Computed values

Task: estimate the DFT-HSE06 result for MoRu6Co3 (P3m1, No. 156) (+3% (10-10) biaxial strain, out-of-plane dimension fixed).
Answer: DOS within ~0.2 eV of E_F 0.554 states/eV per atom, spin polarisation near the Fermi level 5.87 % and largest single-site spin moment (m_max) 2.352 μB

Q: What does DFT-PBEsol give for Fe2Pt4Pd3(100) surface (C2/m, No. 12) (thickness t = 8.2 Å)?
A: The work function φ is 4.82 eV.

Q: What does r²SCAN+rVV10 shifted to the HSE06 gap give for Ca2MgBiSb (Cmc2_1, No. 36)?
A: The theoretical E_onset − E_g is 0.84 eV, the direct absorption onset at α = 10 μm⁻¹ is 2.29 eV, the direct-transition absorption coefficient α(589 nm) is 5.4 per μm and the ideal solar conversion efficiency of a 0.5 micron thick PV cell without phonon-assisted absorption is 12.4 %.

Q: What does DFT-r2SCAN give for Sc4Pd3Ga (R-3m)?
A: The volume-specific absorption cross-section σ_abs/V of a small sphere in H₂O (400–700 nm) is 26 μm²/μm³ and the volume-specific absorption cross-section σ_abs/V of a small sphere in H₂O (700–1350 nm) is 8.2 μm²/μm³.

Task: estimate the SCAN result for YZrPt6 (P4/mmm, No. 123).
Answer: DOS within ~0.2 eV of E_F 0.491 states/eV per atom

Q: What does r²SCAN+rVV10 with HSE06 band edges give for a film of monoclinic Lu2SiO5(11-1) on antifluorite Mg2Si(111)?
A: The VBO (Lu2SiO5 relative to Mg2Si) is -5.13 eV and the CBO (Lu2SiO5 relative to Mg2Si) is 0.854 eV.

Q: What does DFT-r2SCAN give for Ca3Al2Ge3O12 (Ia-3d)?
A: The net spin moment is 0.00 μB per atom.

Q: What does DFT-r2SCAN give for ZnInGaSn (F-43m, No. 216)?
A: The 4s-projected electron count per Ga site in the occupied bands is 1.4, the DOS-weighted average of E − E_F over occupied Ga 4s states is -5.19 eV, the 4p-projected electron count per Ga site in the occupied bands is 1.9, the DOS-weighted average of E − E_F over occupied Ga 4p states is -4.18 eV, the 5s-projected electron count per Sn site in the occupied bands is 1.6 and the DOS-weighted average of E − E_F over occupied Sn 5s states is -6.58 eV.